First-principles data

V5CoSi2 (P-4m2, tetragonal)
functional: GGA-PBEsol
bulk modulus K: 220 GPa

SnNb2O6 (C2/c, monoclinic)
functional: r²SCAN
min. optical phonon freq. at Γ (imag. as negative): 49.17 cm-1

Ti2TaMoGeSi (Pm, monoclinic), +1.2% shear strain between [001] and [010]
functional: r²SCAN
mean density of states in a window of roughly ±0.4 eV centred on EF: 0.658 states/eV per atom
strain energy per atom: 1.017 meV/atom
shear stress τ: 1.707 GPa

Mg2Cd2InAsSe4 (R3m)
functional: r²SCAN
volume per atom: 28 Å^3/atom

ScIrGa4 (Cmcm, orthorhombic)
functional: r²SCAN
real part of the relative permittivity at 633 nm: -1.3
ε2 at 633 nm: 25

6H-perovskite Ba3ZnOs2O9
functional: r2SCAN shifted to the HSE06 gap
refractive index extrapolated to infinite wavelength: 2.35
optical permittivity ε_opt: 5.53
589 nm refractive index: 2.57
birefringence Δn at long wavelengths: 0.354
birefringence at 589 nm: 0.593
lowest photon energy with direct absorption coefficient α_dir ≥ 1 μm⁻¹: 2.57 eV

LaMgIn2 (P4/mmm, tetragonal)
functional: r²SCAN
DOS at the Fermi level: 0.36 per eV per atom

Ra(110) [Im-3m] on LaP(100) [Fm-3m]
functional: r2SCAN+rVV10
shortest nearest-neighbour distance across the interface: 3.26 angstrom
interface dipole Δ: -1.02 eV

RbAgO2 (Pmmm, orthorhombic)
functional: N12
theoretical min. direct gap: 1.187 eV

LaCoO3 (C2/c, monoclinic)
functional: r2SCAN+U
convex hull distance ΔE_hull: 56 meV/atom
ρ_calc: 7.03 g cm⁻³
measured: LaCoO3 (R-3c): density 7280 kg/m³ (298 K, from lattice constants)

LuFeC2 (Amm2)
functional: r²SCAN
electric field gradient Vzz at C: 2.07 ×10²¹ V/m²
C-site field-gradient asymmetry parameter: 0.78

GdCuSb2 (113) (P4/nmm, tetragonal)
functional: r²SCAN
electron work function: 4.1 eV

C14H9Cl2N (P-1, triclinic)
functional: r2SCAN+rVV10
mean atoms-in-molecules (AIM) charge on C: 0.09 e
mean atoms-in-molecules (AIM) charge on H: 0.07 e
mean atoms-in-molecules (AIM) charge on N: -1.31 e
mean atoms-in-molecules (AIM) charge on Cl: -0.28 e

K2Co(SeO4)2·6H2O Tutton's salt
functional: r2SCAN+U
bulk modulus divided by modulus of rigidity: 2.49
longitudinal wave speed cL: 3.99 km s⁻¹
transverse speed of sound: 2.04 km s⁻¹
average acoustic velocity: 2.29 km s⁻¹
T_Debye: 305 K
κph,min: 0.90 W/m·K

Y4GeTe2S (P2/m, monoclinic)
functional: r2SCAN+rVV10
average QTAIM atomic volume of Y: 16.4 Å3
average QTAIM atomic volume of Ge: 34.4 Å3
average QTAIM atomic volume of Te: 39.6 Å3
average QTAIM atomic volume of S: 29.2 Å3

LaCr4Al8 (I4/mmm)
functional: r²SCAN
one-dimensional r.m.s. amplitude of vibration of lanthanum atoms at 0 K: 0.033 angstrom
one-dimensional r.m.s. amplitude of vibration of chromium atoms at 0 K: 0.042 angstrom
one-dimensional r.m.s. amplitude of vibration of aluminum atoms at 0 K: 0.052 angstrom

MnTiO3 (Pnma, orthorhombic)
functional: r2SCAN+U shifted to the HSE06 gap
lowest photon energy with direct absorption coefficient α_dir ≥ 1 μm⁻¹: 3.00 eV
theoretical energy difference ΔE (absorption onset minus band gap): 0.11 eV
lowest photon energy with direct absorption coefficient α_dir ≥ 10 μm⁻¹: 3.23 eV
direct absorption coefficient at 589 nm: 0.00 per μm
η_max of an ideal 0.5 μm thick solar cell (direct transitions only): 4.5 %

Sr2NdTaO6 (P21/c), holes
functional: HSE
remark: The holes are so heavy that they may hop rather than move in bands, which the calculation assumes
S (600 K, doping 1e+18 cm⁻³): 839 μV K⁻¹
S (600 K, doping 1e+19 cm⁻³): 641 μV K⁻¹
S (600 K, doping 1e+20 cm⁻³): 442 μV K⁻¹
S (600 K, doping 1e+21 cm⁻³): 244 μV K⁻¹

Ga7As3Sb4 (Cm), neutral Sb-on-Ga antisite (site 4 of 7), 42-atom cell, from the pure elements
functional: GGA-PBEsol
defect formation enthalpy ΔHf: 1.6 eV

Fe3Co (110) (P4/mmm, tetragonal)
functional: r²SCAN
surface energy per unit area: 2.8 J/m²

Au4Zn5 (C2/m)
functional: r²SCAN
volume-specific absorption cross-section σ_abs/V of a small sphere in H₂O (400–700 nm): 15 μm²/μm³
volume-specific absorption cross-section σ_abs/V of a small sphere in H₂O (700–1350 nm): 2.3 μm²/μm³

Y3Pd12Al (P4/mmm, tetragonal)
functional: r²SCAN
average QTAIM atomic volume of Y: 13.2 Å3
average QTAIM atomic volume of Pd: 18.1 Å3
average QTAIM atomic volume of Al: 7.6 Å3

Mn3Fe(PO4)6 (R3, rhombohedral)
functional: HSE
theoretical single-spin-channel band gap: 3.23 eV

GeTe (Pnma, orthorhombic)
functional: HSE06 with spin–orbit coupling
undoped a-axis Seebeck coefficient at 300 K: -837 μV K⁻¹
undoped a-axis Seebeck coefficient at 600 K: -528 μV K⁻¹
undoped a-axis Seebeck coefficient at 900 K: -416 μV K⁻¹
b-axis Seebeck coefficient αb (undoped, T = 300 K): 610 μV K⁻¹
b-axis Seebeck coefficient αb (undoped, T = 600 K): 404 μV K⁻¹
b-axis Seebeck coefficient αb (undoped, T = 900 K): 324 μV K⁻¹

Nd4SnBiON (Pmn21), (120) surface
functional: r²SCAN
adsorption energy of the undissociated NH3 molecule with the r²SCAN meta-GGA: -1.08 eV

rutile-type FeF2
functional: HSEsol
remark: in its own antiferromagnetic order
net magnetic moment μ: 0.0 μB/atom
measured: FeF2 (amorphous): saturation moment per atom 1.3 μB (film, approximate; saturated at high field, below 21 K, magnetization)

GaC2H6TeBr (P1, triclinic)
functional: r2SCAN+rVV10
ρ_calc: 3.13 g cm⁻³
decomposition energy ΔEd (compound minus competing phases): 24 meV/atom
cohesive energy of the solid: 3.64 eV per atom

La4Ga3Ge (Pmm2, orthorhombic)
functional: r²SCAN
Ga–Ga nearest-neighbor distance: 2.62 angstrom
NN Ga–Ge separation: 2.64 angstrom
NN La–Ga separation: 3.22 angstrom
NN La–Ge separation: 3.22 angstrom

CaZnOS (P6_3mc, hexagonal), N-for-O substitution (N_O)
functional: r2SCAN with HSE06 band edges
PL band width W(300 K) for electron capture by the 0 state: 0.47 eV

CaCoIn2 (Cmcm, orthorhombic)
functional: GGA-PBEsol
mean density of states in a window of roughly ±0.2 eV centred on EF: 0.797 states/eV per atom

MgCd2Te3 (Cc, monoclinic), Te on the Cd site (Te_Cd), site 4a at 0.0 0.42 0.0
functional: HSE
remark: further charges may be stable
ε(1+/2+) − Ev: 0.26 eV
Ec − ε(1+/2+): 1.89 eV
ε(0/1+) − Ev: 0.60 eV
Ec − ε(0/1+): 1.54 eV
ε(2−/0) − Ev: 1.57 eV
Ec − ε(2−/0): 0.58 eV

Hf2N2Se (Immm, orthorhombic)
functional: HSE
theoretical band gap: 2.9 eV